First-principles data

| formula | space group | functional | remark | result |
|---|---|---|---|---|
| orthorhombic La-Mg compound La₂Mg₅ | Ibam, no. 72 | r2SCAN meta-GGA | - | width of the energy range where the principal components of Re ε differ in sign 0.00 eV; ⟨ε2^inter⟩ (800–2500 nm) 39 |
| Sr₃Ta–a-Al₂O₃ interface | - | r²SCAN with HSE06 band edges | a learned potential made the glass; doubtful | hole Schottky barrier 4.967 eV |